DFT results

monoclinic Br₂I₂In₂Sn (C2/m) was studied in hybrid DFT (HSE06), where its volume of the unit cell (14 atoms) equals 548.5 Å³ and its volume per atom equals 39.18 Å³.
MoWN2 (P-6m2) was studied in DFT-PBEsol, where its volume of the unit cell equals 120.2 Å³, its number of formula units Z equals 3 and its volume per atom equals 10.01 Å³.